{"formula": "Sc2MgGaC", "sg": "P4/mmm", "xc": "r2SCAN meta-GGA", "⟨q_Bader⟩(Sc) [e]": 1.57, "⟨q_Bader⟩(Mg) [e]": 1.58, "⟨q_Bader⟩(Ga) [e]": -2.14, "⟨q_Bader⟩(C) [e]": -2.57}
{"formula": "EuYIn2", "sg": "P4/mmm", "xc": "r2SCAN meta-GGA", "⟨q_Bader⟩(Eu) [e]": 1.13, "⟨q_Bader⟩(Y) [e]": 1.44, "⟨q_Bader⟩(In) [e]": -1.28}
{"formula": "F₆TcTl₂", "sg": "P-3m1, #164", "xc": "r2SCAN meta-GGA", "⟨q_Bader⟩(Tl) [e]": 0.92, "⟨q_Bader⟩(Tc) [e]": 2.39, "⟨q_Bader⟩(F) [e]": -0.71}
{"formula": "Ba₂ClH₂IO₂", "sg": "P3m1, #156", "xc": "r2SCAN meta-GGA", "⟨q_Bader⟩(Ba) [e]": 1.60, "⟨q_Bader⟩(O) [e]": -1.35, "⟨q_Bader⟩(H) [e]": 0.54, "⟨q_Bader⟩(I) [e]": -0.76, "⟨q_Bader⟩(Cl) [e]": -0.83}
{"formula": "O₁₁Ti₄Y₂", "sg": "C2/c, #15", "xc": "r2SCAN meta-GGA", "⟨q_Bader⟩(Y) [e]": 2.31, "⟨q_Bader⟩(Ti) [e]": 2.31, "⟨q_Bader⟩(O) [e]": -1.26}
{"formula": "B₂TaZr", "sg": "Amm2, #38", "xc": "r2SCAN meta-GGA", "⟨q_Bader⟩(Zr) [e]": 1.50, "⟨q_Bader⟩(Ta) [e]": 0.86, "⟨q_Bader⟩(B) [e]": -1.18}
{"formula": "CaLaRhGa", "sg": "Amm2", "xc": "r2SCAN meta-GGA", "⟨q_Bader⟩(Ca) [e]": 1.31, "⟨q_Bader⟩(La) [e]": 1.22, "⟨q_Bader⟩(Rh) [e]": -1.58, "⟨q_Bader⟩(Ga) [e]": -0.95}
{"formula": "Rb2PBr5", "sg": "I4mm", "xc": "r²SCAN+rVV10", "⟨q_Bader⟩(Rb) [e]": 0.86, "⟨q_Bader⟩(P) [e]": 0.87, "⟨q_Bader⟩(Br) [e]": -0.52}